DFT results

| Crystal | Symmetry | Case | Method | Remark | Result |
|---|---|---|---|---|---|
| Li2CuNi5 | I4/mmm | - | HSE06 | doubtful | volume 11.7 Å³/atom |
| B1 La3 O9 W1 | No. 173 | - | r2SCAN | signs depend on the cell's orientation | electrons' part of the Pockels coefficient (r33) 0.17 pm/V; electrons' part of the Pockels coefficient (r13) -0.11 pm/V; electrons' part of the Pockels coefficient (r51) -0.11 pm/V; electrons' part of the Pockels coefficient (r41) 0.00 pm/V |
| post-perovskite calcium iridate | - | - | PBE0 | - | formation energy -1.76 eV/atom |
| monoclinic hafnium dioxide | No. 14 | carbon–lithium complex (C_O–Li_i) | PBE0 | - | binding energy (positive if they attract) (C_O(0) + Li_i(+1) → C_O–Li_i(+1)) 0.48 eV; binding energy (positive if they attract) (C_O(-1) + Li_i(+1) → C_O–Li_i(0)) 0.70 eV; binding energy (positive if they attract) (C_O(-2) + Li_i(+1) → C_O–Li_i(-1)) 0.84 eV |
| La3Zn9Ga2 | Immm | - | r2SCAN | - | elastic constant (C44) 39.3 GPa; elastic constant (C55) 31.9 GPa; elastic constant (C66) 42.1 GPa |
| C4 Ce3 Co1 | No. 2 | - | r2SCAN | - | density 6.95 g/cm³; energy above competing phases 28 meV/atom; cohesive energy 6.20 eV/atom; states at Fermi level 0.83 per eV per atom |
| Sc2Se2S | C2/m | holes | r²SCAN with spin–orbit coupling | The undoped crystal's own electrons and holes change the coefficient by 10 μV/K or more up to 10¹⁸ per cm³ at 900 K, and the second set's often at heavier doping and lower temperature too. Those values hang on the gap, and on giving electrons and holes the same relaxation time. r2SCAN usually makes a gap too narrow. HSE06 gives these bands a gap of 1.41 eV | highest power factor over relaxation time (with a coefficient of at least 100 microvolt per K, 600 K) 14 ×10¹⁰ W/(m K² s); highest power factor over relaxation time (with a coefficient of at least 100 microvolt per K, 900 K) 28 ×10¹⁰ W/(m K² s) |
| AuTlBr4 | C2/m | - | SCAN | doubtful | hole mass (harmonic mean over directions) 1.258 m_e |